Within optB88-vdW, monoclinic AuCu2Na3C6 (C2/m) is found to have a unit-cell volume of 415.9 Å³ and a number of atoms in the cell of 24.

Within r2SCAN+U, tetragonal Cu3LuBa2O6 (P4/mmm) is found to have a unit-cell volume of 174.5 Å³ and a number of atoms in the cell of 12.

MgZn2N2 (C2/m) was studied in HSE, where its unit-cell volume (Z = 4) equals 254.2 Å³ and its volume per atom equals 12.71 Å³.

Within GGA-PBEsol, orthorhombic InAl2N3 (Immm) is found to have a unit-cell volume (Z = 2) of 118.0 Å³.